With r²SCAN+D3, we obtain for Ba2BiInSe5 (space group Cmc21) a volume of the unit cell of 1094 Å³ and a number of atoms in the cell of 36.

With GGA-PBEsol, we obtain for Ag3Al5 (space group Amm2) a unit-cell volume (Z = 2) of 260.7 Å³.

Calculations on GeSi3C3Sn (space group P3m1) with rev-vdW-DF2 yield a cell volume V of 114.2 Å³, a number of formula units Z of 1 and a volume per atom of 14.28 Å³.

Calculations on Nb3TaO8 (space group Cmmm) with GGA-PBE yield a unit cell volume (24 atoms) of 287.6 Å³ and a volume per atom of 11.98 Å³.